Calculated properties

Calculations on C5H10N2O5 (C2/c) with r2SCAN+rVV10 yield an electron mass 31° off the ab-plane normal of 3.2 mₑ, a m_e* (13° from [101]) of 6.1 mₑ and a b-axis electron effective mass of 7.9 mₑ.
With r2SCAN+rVV10, we obtain for Rb4PdP2Se8 (P-1) an effective mass of electrons at an angle of 8° to the normal of the (100) plane of 0.75 mₑ, an electron effective mass m_e* at 10° from c of 2.9 mₑ and an effective electron mass at 7° to the b* axis of 7.0 mₑ.
Calculations on alpha-lithium iron phosphate with r2SCAN+U yield an electron m* (∥ c) of 14 mₑ.
With r2SCAN+rVV10, we obtain for K2GeSe2S (C2/m) a b-axis electron effective mass of 0.72 mₑ, an electron mass 13° off the ab-plane normal of 0.87 mₑ and an electron m* at 13° relative to the a axis of 2.1 mₑ.
In experiments on Zn2SnO4 (Fd-3m), the electron mass is 0.23 m_e. With r2SCAN, we obtain for ordered inverse spinel zinc orthostannate (P4122) a m_e* (∥ ab) of 0.25 mₑ and an electron m* (∥ c) of 0.25 mₑ.
With r2SCAN, we obtain for LiBiSeS (R3m) a m_e* (∥ ab) of 0.19 mₑ and an electron m* (∥ c) of 2.2 mₑ.
Calculations on Ba2CdAsP (Cmc21) with r2SCAN+rVV10 yield a b-axis electron effective mass of 0.20 mₑ, an electron m* (∥ c) of 0.22 mₑ and an electron effective mass along a of 0.29 mₑ.
Calculations on Ba2OSe (Pnma) with r2SCAN+rVV10 yield a b-axis electron effective mass of 0.38 mₑ, an electron m* (∥ c) of 0.49 mₑ and an electron effective mass along a of 0.63 mₑ.
Calculations on Ag(C6H4N2)2(NO3) (C2) with r2SCAN+rVV10 yield an electron mass 23° off the ab-plane normal of 1.9 mₑ, a m_e* (15° from [10−1]) of 2.3 mₑ and a b-axis electron effective mass of 14 mₑ.
With r2SCAN+U, we obtain for manganese sulfate (Pmn21) an electron effective mass along a of 0.54 mₑ, an electron m* (∥ c) of 0.54 mₑ and a b-axis electron effective mass of 0.59 mₑ.
Calculations on M'-type terbium tantalate with r2SCAN yield an electron effective mass m_e* at 37° from c of 1.2 mₑ, an effective mass of electrons at an angle of 37° to the normal of the (100) plane of 2.3 mₑ and a b-axis electron effective mass of 2.5 mₑ.
With r2SCAN, we obtain for Ba4Mg(CN2)4F2 (P21/c) an electron mass 12° off the ab-plane normal of 1.3 mₑ, a b-axis electron effective mass of 1.9 mₑ and an electron m* at 12° relative to the a axis of 4.2 mₑ.